Computed values

GeSiS3 [P21/c] was studied in HSE06+D3, where its isotropic aggregate Poisson's ratio equals 0.256.